First-principles data

compound	symmetry	system	theory	remark	result
Ti2TaSn	Fm-3m	-	MACE-MPA-0 (machine-learned potential)	-	softest optical mode frequency at q = 0 (negative if unstable) 127.9 cm^-1
Ti6CSb	No. 148	-	MACE-MPA-0 (machine-learned potential)	-	softest optical mode frequency at q = 0 (negative if unstable) 83.28 cm^-1
RbSnSb	No. 156	-	PET-OMAD-S (machine-learned potential)	-	softest optical mode frequency at q = 0 (negative if unstable) 67.91 cm^-1
chalcopyrite MgSiP2	-	P = 0.5 GPa	DFT-r2SCAN	-	softest optical mode frequency at q = 0 (negative if unstable) 132.1 cm^-1; average lattice thermal conductivity at 300 K 26.82 W/m·K; basal-plane (⊥ c) lattice thermal conductivity at T = 300 K 26.91 W/m·K; phonon thermal conductivity along the c-axis at 300 K 26.63 W/m·K; orientation-averaged phonon thermal conductivity at 300 K for isotopically pure material 27.47 W/m·K
Ca4Pt2FeNiN2	I4/mmm	-0.8% biaxial strain in the (001) plane	DFT-PBEsol	-	softest optical mode frequency at q = 0 (negative if unstable) 37.14 cm^-1
Ti2Co3NiAl6	I4mm	-	DFT-PBEsol	-	softest optical mode frequency at q = 0 (negative if unstable) 152.2 cm^-1
Fe3CoNi2	Pmmm	-	MEAM (force field)	-	softest optical mode frequency at q = 0 (negative if unstable) -35.83 cm^-1
W2Ru5Al	Amm2	-	PET-OMat-S (machine-learned potential)	-	softest optical mode frequency at q = 0 (negative if unstable) 63.92 cm^-1
Li2HgSiS3Se	No. 8	-	r2SCAN+D3(BJ)-ATM	-	softest optical mode frequency at q = 0 (negative if unstable) 47.21 cm^-1; ⟨ε∞⟩ 5.432; n∞ (orientational average) 2.331
Ga3AlAs2Sb2	No. 156	-	PET-OMat-S (machine-learned potential)	-	softest optical mode frequency at q = 0 (negative if unstable) 35.76 cm^-1; average lattice thermal conductivity at 300 K 14.55 W/m·K; basal-plane (⊥ c) lattice thermal conductivity at T = 300 K 16.86 W/m·K; phonon thermal conductivity along the c-axis at 300 K 9.928 W/m·K; orientation-averaged phonon thermal conductivity at 300 K for isotopically pure material 14.74 W/m·K
MgSn2Se3	No. 71	-	PET-OMat-S (machine-learned potential)	-	softest optical mode frequency at q = 0 (negative if unstable) -33.21 cm^-1
L12 TiCo3	-	-	DFT-PBEsol	-	softest optical mode frequency at q = 0 (negative if unstable) 200.0 cm^-1
CdZnSe2	P3m1	-	DFT-PBEsol	-	softest optical mode frequency at q = 0 (negative if unstable) 23.44 cm^-1; average lattice thermal conductivity at 300 K 4.204 W/m·K; basal-plane (⊥ c) lattice thermal conductivity at T = 300 K 4.593 W/m·K; orientation-averaged phonon thermal conductivity at 300 K for isotopically pure material 4.306 W/m·K
Ca2V2O7	No. 2	+1% biaxial strain parallel to (001)	DFT-r2SCAN	-	softest optical mode frequency at q = 0 (negative if unstable) 63.52 cm^-1; ⟨ε∞⟩ 3.751; n∞ (orientational average) 1.937
Zr2TiAu	P4/mmm	-1.6% biaxial strain in the (100) plane	DFT-HSE06	-	softest optical mode frequency at q = 0 (negative if unstable) 92.53 cm^-1
LiCu2BiS4	No. 121	-	HSE12	-	softest optical mode frequency at q = 0 (negative if unstable) 70.09 cm^-1
Zn2Sn2As3Sb	No. 5	-0.8% biaxial strain parallel to (001)	PET-MAD-S 1.6 (machine-learned potential)	-	softest optical mode frequency at q = 0 (negative if unstable) 65.22 cm^-1
Cu2HgGeTe2SSe	No. 8	[001] axis strained uniaxially by +2.4%	DFT-PBEsol	-	softest optical mode frequency at q = 0 (negative if unstable) 31.72 cm^-1
Na2TlPO4	No. 121	-	DFT-HSE06	doubtful	softest optical mode frequency at q = 0 (negative if unstable) 17.46 cm^-1
WMo5Al2	No. 115	-	DFT-PBEsol	-	softest optical mode frequency at q = 0 (negative if unstable) 142.5 cm^-1; phonon resistivity ρph perpendicular to c at T = 300 K 20.19 uOhm cm; c-axis resistivity due to electron-phonon scattering at 300 K 22.13 uOhm cm; electron-phonon coupling parameter 0.314; electronic MFP λe (T = 300 K) 7.271 nm
CsNaPH	No. 156	P = 2 GPa	PBEsol+D4	-	softest optical mode frequency at q = 0 (negative if unstable) 113.7 cm^-1; ⟨ε∞⟩ 5.154; n∞ (orientational average) 2.270
Mg4HgZnO6	No. 12	-	SevenNet-0+D3(BJ) (machine-learned potential)	-	softest optical mode frequency at q = 0 (negative if unstable) 11.24 cm^-1
Al2GaP3	No. 146	-	GFN1-xTB (tight binding)	-	softest optical mode frequency at q = 0 (negative if unstable) 85.02 cm^-1
In2Ga2PSb3	No. 8	P = 4.5 GPa	SevenNet-l3i5 (machine-learned potential)	-	softest optical mode frequency at q = 0 (negative if unstable) 35.62 cm^-1